First-principles data

Q: What does GW (G0W0@PBE) give for B3 aluminum arsenide (+4.5% strain along [001], no Poisson relaxation)?
A: The computed bandgap energy is 1.9 eV.
In the lab, unstrained AlAs (F-43m) shows a band gap of 2.16 eV (approximate).

Q: What does HSE06 hybrid DFT give for Tl2HfSe3 [#11]?
A: The computed bandgap energy is 1.0 eV.

Q: What does HSE06 hybrid DFT give for RbSnBi [#186]?
A: The computed bandgap energy is 0.2 eV.

Q: What does DFT (PBEsol) give for rock-salt yttrium monosulfide [#225] (under 1 GPa pressure)?
A: The computed bandgap energy is 0.0 eV.
In experiments on YS (Fm-3m) at ambient pressure, the band gap is 0 eV (a metal, no gap).

Task: estimate the HSE06 hybrid DFT result for CoMnS2 [R-3m].
Answer: computed bandgap energy 2.3 eV

Q: What does HSE06 hybrid DFT give for KScP2O7 [R3m]?
A: The computed bandgap energy is 6.5 eV.

Task: estimate the r2SCAN meta-GGA result for Ti2V2Si3Ge [Pm] (-2% uniaxial strain along [010]).
Answer: computed bandgap energy 0.0 eV

Q: What does HSE06 hybrid DFT give for NaLaZr2O6 [#26]?
A: The computed bandgap energy is 5.8 eV.